Computed values

[DFT-PBEsol] beta1-AlCu3 (Fm-3m): unit cell volume (16 atoms) = 191.8 Å³, volume per atom = 11.99 Å³
[HSE12s] SnTi3O8 (Immm): cell volume = 253.6 Å³, number of atoms in the cell = 24
[PET-OMat-S (machine-learned potential)] Ag2Co3Rh (Amm2): volume of the conventional unit cell (Z = 2) = 166.1 Å³, volume per atom = 13.84 Å³
[DFT-r2SCAN] Mg3Li2K2H10 (I4/mmm): conventional cell volume (Z = 2) = 385.9 Å³
[r²SCAN+rVV10] PbInZr2C (P-3m1): volume of the conventional unit cell = 204.4 Å³, number of atoms in the cell = 10, volume per atom = 20.44 Å³
[PET-OMAD-S+D3(BJ) (machine-learned potential)] ZnSiS3 (Cc): unit cell volume = 385.1 Å³, number of atoms in the cell = 20
[PET-OMat-S (machine-learned potential)] Ba2FeWO6 (Fm-3m): unit cell volume (40 atoms) = 568.3 Å³, volume per atom = 14.21 Å³
[DFT-PBEsol] PbInHf6 (P-6m2): unit cell volume = 169.7 Å³, number of atoms in the cell = 8
[DFT (LDA)] Ga3Ni2 (P-3m1): cell volume V = 65.71 Å³, number of atoms in the cell = 5
[DFT-PBE] Si4Ge3Sn (Cm): volume of the conventional unit cell = 373.2 Å³, number of formula units Z = 2, volume per atom = 23.32 Å³
[PET-OMat-S (machine-learned potential)] ZrZnBi (I4/mmm): unit cell volume (Z = 4) = 277.7 Å³, volume per atom = 23.14 Å³
[DFT-r2SCAN] ErNaO2 (I41/amd): unit cell volume (Z = 4) = 211.6 Å³
[DFT-PBEsol] RbAuO2 (P21/m) (remark: doubtful: it relaxed to a cell whose proportions differ from the given one's by over 8%): cell volume = 172.6 Å³, number of atoms in the cell = 8
[DFT-r2SCAN] Cd2SiS4 (I-42m): unit cell volume = 346.8 Å³, number of formula units Z = 2
[r²SCAN+rVV10] Li2ZnSiTe4 (I-4): unit cell volume (16 atoms) = 460.6 Å³
[r²SCAN+U] chromium metaphosphate (P21/c): unit-cell volume (Z = 4) = 766.5 Å³
[DFT-r2SCAN] W2Sc (Fd-3m): unit cell volume = 441.4 Å³, number of formula units Z = 8, volume per atom = 18.39 Å³
[vdW-DF2] blue bronze Mo10K3O30: unit cell volume (86 atoms) = 1296 Å³
[MACE-MPA-0 (machine-learned potential)] Sc4PtNi2Ga (R-3m): unit cell volume (hexagonal axes, Z = 3) = 412.8 Å³
[DFT-r2SCAN] AlNiLa (C2/m): volume of the conventional unit cell (Z = 4) = 250.5 Å³, volume per atom = 20.88 Å³
[GAM] InZnN (P4/nmm): unit-cell volume (6 atoms) = 95.38 Å³
[DFT-PBEsol] TaAg (C2/m): volume of the unit cell (4 atoms) = 67.52 Å³
[PET-OMat-S (machine-learned potential)] Pt4AgAuIn2 (P4/mmm): unit cell volume = 137.5 Å³, number of atoms in the cell = 8
[DFT-r2SCAN] AgCu3Sc4O8 (Imm2): unit cell volume = 418.5 Å³, number of formula units Z = 2
[DFT-HSE06] Ti2TaSi2C5 (P3m1): volume of the conventional unit cell = 121.3 Å³, number of formula units Z = 1
[DFT-r2SCAN] Al7Pt3MoW (P312): unit cell volume (Z = 1) = 179.6 Å³, volume per atom = 14.97 Å³
[DFT-PBEsol] LaNi2AsN (Cmcm): unit cell volume = 283.9 Å³, number of formula units Z = 4, volume per atom = 14.20 Å³
[r²SCAN+rVV10] Sn2PbTe3 (Immm): unit cell volume = 390.7 Å³, number of formula units Z = 2
[DFT-r2SCAN] BeTe (F-43m): unit cell volume = 181.6 Å³, number of atoms in the cell = 8
[r²SCAN+rVV10] Ti4CH3 (R-3m): unit cell volume (hexagonal axes, Z = 3) = 227.0 Å³, volume per atom = 9.460 Å³
[rigid-ion Morse (force field)] TiGeO4 (Pmmm): unit cell volume = 119.1 Å³, number of atoms in the cell = 12, volume per atom = 9.923 Å³
[DFT-r2SCAN] Ru3W (P-6m2): cell volume = 56.52 Å³, number of atoms in the cell = 4, volume per atom = 14.13 Å³